{"formula": "rhombohedral Eu6PoO12", "sg": "R-3", "xc": "DFT-HSE06", "calculated band gap Eg [eV]": 2.2}
{"formula": "monoclinic BiNi2Te3", "sg": "C2/m", "xc": "r2SCAN+rVV10", "EFG Vzz (Bi) [×10²¹ V/m²]": 26.2, "electric field gradient asymmetry η at the bismuth nucleus": 0.67, "absolute value of the nuclear quadrupole coupling constant of bismuth [MHz]": 267, "highest ν_NQR(Bi) [MHz]": 42.9}